[r²SCAN+U+rVV10] Ni(NO₃)₂ (P2₁/c, monoclinic): unit cell volume (Z = 4) = 366.8 Å³
[r2SCAN] niobium germanide (Nb₄Ge₃) (C2/m, monoclinic): volume of the unit cell (Z = 10) = 1164 Å³
[r2SCAN] Cu2MgCr4S8 (R-3m): unit cell volume (hexagonal axes) = 756.0 Å³, number of atoms in the cell = 45
[PET-OMat-S (machine-learned potential)] silver lithium selenide (AgLiSe) (F4̄3m, cubic): volume of the conventional unit cell (12 atoms) = 246.7 Å³
[PBEsol] TaRuCoAl intermetallic (P4mm, tetragonal): cell volume = 54.50 Å³, number of formula units Z = 1
[PBEsol] CaZnCN (P4/nmm, tetragonal): unit cell volume = 96.38 Å³, number of formula units Z = 2
[r2SCAN] strontium lead molybdenum oxide (SrPbMoO₅) (C2/m, monoclinic): cell volume (Z = 4) = 545.6 Å³
[TPSS] zirconium gold germanide (ZrAuGe₂) (P4/mmm, tetragonal): unit cell volume (4 atoms) = 71.41 Å³
[PBEsol] YIn2AlN4 (Pm): volume of the conventional unit cell (Z = 1) = 116.5 Å³
[r2SCAN] AgNi₂Co₃ intermetallic (P4/mmm, tetragonal): unit cell volume = 71.25 Å³, number of atoms in the cell = 6
[PBEsol+U] silver neptunium oxide (Ag₄NpO₅) (I4/m, tetragonal): unit cell volume = 283.8 Å³, number of formula units Z = 2, volume per atom = 14.19 Å³
[PET-MAD-S 1.6 (machine-learned potential)] ZrTi₃Cu₄ intermetallic (P4mm, tetragonal): unit-cell volume = 119.8 Å³, number of formula units Z = 1, volume per atom = 14.98 Å³
[r2SCAN] thallium manganese bromide (Tl₂MnBr₆) (Fm3̄m, cubic): unit cell volume (36 atoms) = 1080 Å³
[r2SCAN] LuZnGa2 (P4/mmm): volume of the unit cell = 70.43 Å³, number of formula units Z = 1
[BEEF-vdW] yttrium scandium sulfide (YScS₄) (P1̄, triclinic): unit cell volume = 259.8 Å³, number of formula units Z = 2, volume per atom = 21.65 Å³
[PBEsol] In₅AlAs₃PSb₂ (Pm, monoclinic): cell volume = 347.0 Å³, number of formula units Z = 1
[optB88-vdW] TaPd₃ intermetallic (P6₃/mmc, hexagonal): volume of the unit cell = 124.4 Å³, number of atoms in the cell = 8, volume per atom = 15.55 Å³
[r²SCAN+U] FeVO3 (R32): unit cell volume (hexagonal axes) = 305.4 Å³, number of formula units Z = 6
[PBEsol] Ca3Mg2Al (P4/mmm): volume of the unit cell = 169.4 Å³, number of atoms in the cell = 6
[LDA] HfSnSSe₃ (Cm, monoclinic): unit cell volume = 283.7 Å³, number of formula units Z = 2
[AM05] scandium copper gallium oxide (ScCu₂GaO₄) (P3̄m1, trigonal): volume of the conventional unit cell = 94.68 Å³, number of atoms in the cell = 8
[PBE] thallium selenide (TlSe) (Fm3̄m, cubic): unit cell volume (Z = 4) = 225.0 Å³, volume per atom = 28.13 Å³
[r²SCANh] AgPbF6 (P-1): unit cell volume (8 atoms) = 122.2 Å³
[rVV10] InSb₃STe₅ (Pm, monoclinic): unit cell volume = 322.4 Å³, number of atoms in the cell = 10
[LDA] actinium aluminum indium telluride (Ac₂AlInTe₄) (Pm, monoclinic): unit cell volume = 246.4 Å³, number of formula units Z = 1, volume per atom = 30.81 Å³
[HSE06] Zn3Ga (P-1): volume of the conventional unit cell = 64.45 Å³, number of formula units Z = 1, volume per atom = 16.11 Å³
[r2SCAN] sodium zinc aluminum arsenide (NaZnAlAs₂) (I4̄m2, tetragonal): volume of the unit cell = 220.1 Å³, number of formula units Z = 2
[mBEEF] niobium carbide (Nb₂C) (Pnnm, orthorhombic): unit cell volume (6 atoms) = 82.36 Å³
[r2SCAN] vanadium iron phosphide (V₂FeP₃) (R3̄c, rhombohedral): unit cell volume (hexagonal axes) = 492.8 Å³, number of atoms in the cell = 36, volume per atom = 13.69 Å³
[r²SCAN+rVV10] sodium cerium neptunium selenide (Na₃CeNp₂Se₆) (C2/m, monoclinic): unit cell volume = 645.6 Å³, number of atoms in the cell = 24
[PBEsol] Pt12SiGe3 (Cm): unit cell volume (32 atoms) = 478.5 Å³
[r2SCAN] indium gallium oxide (InGaO) (P2₁/c, monoclinic): conventional cell volume (Z = 24) = 1383 Å³